DFT results

Calculations on NiSe6IBr (space group P1) with HSE06 (remark: doubtful: it includes the strain energy of another functional's geometry) yield an energy of mixing ΔE_mix (reference states: NiSe6Br2 and NiSe6I2, both in space group P-1) of 1.796 meV per atom.